First-principles data

Crystal; Symmetry; Theory; Result
orthorhombic barium disilicide; -; PET-OMAD-S (machine-learned potential); unit cell volume (Z = 8) 667.1 Å³
K2LaS2; P-3m1; DFT-r2SCAN; cell volume V (5 atoms) 183.4 Å³
Al₈Sb₇As; Fmm2, no. 42; DFT-r2SCAN; "cell volume V 1832 Å³; number of formula units Z 4"
Cs₂KAc₃Te₆; C2/m, no. 12; PET-MAD-S 1.6 (machine-learned potential); "conventional cell volume (24 atoms) 1055 Å³; volume per atom 43.97 Å³"